Calculated properties

Within r²SCAN+rVV10, C16H17NO3S2 (space group #2) is found to have an electron density of states mass of 3.4 m_e, an effective density of conduction states at 300 K of 1.6e+20 per cm³, a distance to the next conduction band of 0.02 eV, a hole density of states mass of 21 m_e, an effective density of valence states at 300 K of 2.4e+21 per cm³ and a distance to the next valence band of 0.01 eV.

Within r²SCAN+U, Y2Co(SO4)2(TeO3)2 (space group P-1) is found to have an electron density of states mass of 7.9 m_e, an effective density of conduction states at 300 K of 5.6e+20 per cm³, a distance to the next conduction band of its spin of 0.32 eV, a distance to the conduction bottom of the other spin of 0.39 eV, a hole mass of 10 m_e and a hole density of states mass of 6.4 m_e.

Within r²SCAN+U, NiTiMoO6 (space group #102) is found to have an electron density of states mass of 3.0 m_e, an effective density of conduction states at 300 K of 1.3e+20 per cm³, a distance to the next conduction band of its spin of 0.03 eV, a hole mass of 2.3 m_e, a hole density of states mass of 2.1 m_e and an effective density of valence states at 300 K of 7.9e+19 per cm³.

Li2SrGeSe4 (space group I-42m) was studied in r2SCAN, where its electron density of states mass equals 0.40 m_e, its effective density of conduction states at 300 K equals 6.4e+18 per cm³, its distance to the next conduction band equals 2.31 eV, its hole mass equals 0.73 m_e, its hole density of states mass equals 0.73 m_e and its effective density of valence states at 300 K equals 1.6e+19 per cm³.

Within r²SCAN+U, CrV(PO4)2 (space group #1) is found to have an electron density of states mass of 8.0 m_e, an effective density of conduction states at 300 K of 5.6e+20 per cm³, a distance to the next conduction band of its spin of 0.05 eV, a distance to the conduction bottom of the other spin of 0.09 eV, a hole mass of 26 m_e and a hole density of states mass of 10 m_e.

Rb3U4O12 (space group #166) was studied in r²SCAN+U, where its electron density of states mass equals 23 m_e, its effective density of conduction states at 300 K equals 2.8e+21 per cm³, its distance to the next conduction band of its spin equals 0.04 eV, its hole density of states mass equals 48 m_e, its effective density of valence states at 300 K equals 8.2e+21 per cm³ and its distance to the next valence band of its spin equals 0.00 eV.

Within r²SCAN+rVV10, InPSe3S (space group #1) is found to have an electron density of states mass of 0.92 m_e, an effective density of conduction states at 300 K of 2.2e+19 per cm³, a distance to the next conduction band of 0.68 eV, a hole mass of 0.80 m_e, a hole density of states mass of 0.81 m_e and an effective density of valence states at 300 K of 1.8e+19 per cm³.

CsNaPdBi2 (space group Cmcm) was studied in r²SCAN+rVV10, where its electron density of states mass equals 0.96 m_e, its effective density of conduction states at 300 K equals 2.4e+19 per cm³, its distance to the next conduction band equals 0.12 eV, its hole mass equals 0.74 m_e, its hole density of states mass equals 2.2 m_e and its effective density of valence states at 300 K equals 8.4e+19 per cm³.

Within r2SCAN, Cs4AmF10 (space group #12) is found to have an electron density of states mass of 16 m_e, an effective density of conduction states at 300 K of 1.7e+21 per cm³, a distance to the next conduction band of its spin of 0.00 eV, a distance to the conduction bottom of the other spin of 1.40 eV, a hole mass of 35 m_e and a hole density of states mass of 12 m_e.

HgMnI2 (space group #166) was studied in r²SCAN+U+rVV10, where its electron density of states mass equals 3.7 m_e, its effective density of conduction states at 300 K equals 1.8e+20 per cm³, its distance to the next conduction band of its spin equals 0.39 eV, its hole mass equals 1.6 m_e, its hole density of states mass equals 5.0 m_e and its effective density of valence states at 300 K equals 2.8e+20 per cm³.

Tl3Bi2SbSe6 (space group C2/m) was studied in r²SCAN+rVV10, where its electron density of states mass equals 0.11 m_e, its effective density of conduction states at 300 K equals 9.7e+17 per cm³, its distance to the next conduction band equals 1.11 eV, its hole mass equals 0.15 m_e, its hole density of states mass equals 0.13 m_e and its effective density of valence states at 300 K equals 1.2e+18 per cm³.

Within r2SCAN, LiTl3Te2S6 (space group #12) is found to have an electron density of states mass of 0.20 m_e, an effective density of conduction states at 300 K of 2.2e+18 per cm³, a distance to the next conduction band of 0.73 eV, a hole mass of 0.38 m_e, a hole density of states mass of 0.38 m_e and an effective density of valence states at 300 K of 5.9e+18 per cm³.